Computed values

marcasite-type RuTe₂ | r²SCAN | cell volume (6 atoms) 138.8 Å³
Ag1 Ru3 (space group Pm3̄m, cubic) | GGA-PBEsol | cell volume V 56.42 Å³ | number of formula units Z 1 | volume per atom 14.11 Å³
delta-AuSn (space group P6₃/mmc, hexagonal) | PBEsol+D3(BJ) | unit-cell volume 87.00 Å³ | number of atoms in the cell 4
Co1 Ni2 Pt3 (space group P2/m, monoclinic) | EAM (force field) | volume of the conventional unit cell (12 atoms) 152.4 Å³
Hf2AsN2 (space group P-3m1) | r²SCAN | cell volume V 75.95 Å³ | number of formula units Z 1
Cs2ScGaCl6 (space group Fm-3m) | r2SCAN+rVV10 | volume of the conventional unit cell 1210 Å³ | number of formula units Z 4
Bi1 Mg6 Zn1 (space group Amm2, orthorhombic) | r²SCAN | cell volume (16 atoms) 356.8 Å³
NiRh2Sn6 (space group P21/c) | r²SCAN | unit cell volume (18 atoms) 366.3 Å³